First-principles data

* PbAs2O6 (space group P-31m), Cl on O's site: r2SCAN with HSE06 band edges (remark: further charges may be stable) emission FWHM at 300 K for hole capture in charge state -1 0.72 eV
* wolframite-type indium vanadate (space group P2/c, monoclinic), O vacancy (Vac_{O}), site 4g at 0.29 0.4 0.04: r2SCAN with HSE06 band edges (remark: further charges may be stable) emission FWHM at 300 K for hole capture in charge state +1 0.57 eV
* columbite-type magnesium metavanadate, interstitial Mg (Mg_{i}): r2SCAN with HSE06 band edges (remark: further charges may be stable) emission FWHM at 300 K for hole capture in charge state +1 0.45 eV
* In2Se6Zn3 (space group R3, rhombohedral), N incorporated on the Se sublattice (N_{Se}), site 3a at 0 0 0.3: r2SCAN+rVV10 with HSE06 band edges (remark: further charges may be stable) emission bandwidth at 300 K for electron capture by a center of charge 0 0.35 eV
* Mo2O9Zn3 (space group P21/m, monoclinic), interstitial O (O_{i}): r2SCAN with HSE06 band edges emission FWHM at 300 K for hole capture in charge state -2 0.59 eV
* Na2O9P2U (space group Pna21, orthorhombic), N incorporated on the O sublattice (N_{O}), site 4a at 0.04 0.53 0.78: r2SCAN with HSE06 band edges emission bandwidth at 300 K for electron capture by a center of charge 0 0.77 eV
* pseudowollastonite-type NO2SiY (space group C2/c, monoclinic), Si vacancy (V_{Si}), site 8f at 0.22 0.46 0.12: r2SCAN with HSE06 band edges (remark: further charges may be stable; By its imaginary polar vibration the perfect crystal would distort at 0 K, and these numbers are for the undistorted form) emission bandwidth at 300 K for electron capture by a center of charge -1 0.91 eV
* CdGaNO (space group Pca21, orthorhombic), C incorporated on the N sublattice (C_{N}): r2SCAN with HSE06 band edges (remark: further charges may be stable) emission FWHM at 300 K for hole capture in charge state -1 0.37 eV
* O3-NaO2Rh, Cl incorporated on the O sublattice (Cl_{O}): r2SCAN with HSE06 band edges (remark: further charges may be stable) emission FWHM at 300 K for hole capture in charge state 0 0.53 eV
* CaHf4O12Sr3 (space group Pm, monoclinic), Fe incorporated on the Hf sublattice (Fe_{Hf}), site 2c at 0.49 0.25 0.97: r2SCAN with HSE06 band edges emission bandwidth at 300 K for electron capture by a center of charge 0 0.75 eV
* strontium stannate (space group Imma, orthorhombic), Li incorporated on the Sr sublattice (Li_{Sr}): r2SCAN with HSE06 band edges (remark: The perfect crystal gains by a distortion that a defect or a carrier set off in another calculation, so it is probably unstable at 0 K, and these numbers are for the undistorted form) emission bandwidth at 300 K for electron capture by a center of charge 0 0.60 eV
* Li4Nb3O12Ta (space group R3, rhombohedral), F incorporated on the O sublattice (F_{O}), site 9b at 0.01 0.38 0.47: hybrid DFT (HSE06) (remark: further charges may be stable) emission FWHM at 300 K for hole capture in charge state 0 0.71 eV
* 2H-WSe2 (space group P63/mmc), Si on Se's site: r2SCAN+rVV10 with HSE06 band edges emission bandwidth at 300 K for electron capture by a center of charge 0 0.27 eV
* MgSiP2 (space group Pna21), P on Si's site: r2SCAN with HSE06 band edges (remark: further charges may be stable) emission FWHM at 300 K for hole capture in charge state -1 0.54 eV
* gamma-GeSe4Sr2, Sr vacancy (V_{Sr}), site 4b at 0.25 0.19 0.45: r2SCAN+rVV10 with HSE06 band edges (remark: further charges may be stable) emission bandwidth at 300 K for electron capture by a center of charge -1 0.41 eV
* Li3SbO4 (space group P2/c), Ni on Li's site, site 2e at 0 0.65 0.25: r2SCAN with HSE06 band edges (remark: further charges may be stable) emission bandwidth at 300 K for electron capture by a center of charge +2 0.76 eV
* V2O3(SeO4)2 (space group C2/c), S on O's site, site 8f at 0.1 0.11 0.62: r2SCAN with HSE06 band edges (remark: further charges may be stable) emission bandwidth at 300 K for electron capture by a center of charge +1 0.54 eV
* Ba2DySbO6 (space group Fm-3m), Ba vacancy: r2SCAN with HSE06 band edges (remark: further charges may be stable) emission bandwidth at 300 K for electron capture by a center of charge -1 0.60 eV
* carbon (space group Fd-3m, cubic), substitutional Pd dopant (Pd_{C}): hybrid DFT (HSE06) emission bandwidth at 300 K for electron capture by a center of charge +1 0.38 eV